Computed values

Rb₂SrBr₄ in I4/mmm by r²SCAN+rVV10 → unit cell volume 590.4 Å³, number of formula units Z 2
CaNi2Pd2Ga6 in Amm2 by PET-OMat-S (machine-learned potential) → unit cell volume 359.4 Å³, number of formula units Z 2
Ti₆Pb₂O in P-3m1 by MACE-MPA-0 (machine-learned potential) → conventional cell volume 150.2 Å³, number of atoms in the cell 9, volume per atom 16.69 Å³
Sr₂YSnN₃ in P2₁/m by r2SCAN → volume of the unit cell 262.1 Å³, number of atoms in the cell 14